Simulation summary

With r²SCAN, we obtain for gadolinium aluminum oxide (Gd3AlO6) in Cmc21, orthorhombic a convex hull distance ΔE_hull of 12 meV per atom, a cohesive energy per atom of 6.91 eV/atom and a theoretical density of 7.24 g/cm³.

Calculations on Cs1 Na2 O6 Rb1 Ti2 in Amm2, orthorhombic with HSE06+BSE yield an EB of the lowest-lying direct exciton of 1.501 eV, an E_opt (first bright exciton) of 3.742 eV and a refractive index n at 589 nm with electron-hole interaction of 1.971.

Calculations on Fm-3m CaF2(111) on I4/mmm Ca2ZnN2(110) with r2SCAN+rVV10 yield a W_sep of 0.65 J/m², a shortest distance across the interface of 2.33 Å and an interfacial dipole shift of -0.01 eV.

Calculations on AgReO4 in I41/a with HSE yield a calculated min. direct gap of 3.74 eV, a calculated SOC-corrected band gap of 3.54 eV and a calculated min. direct gap (incl. SOC) of 3.66 eV.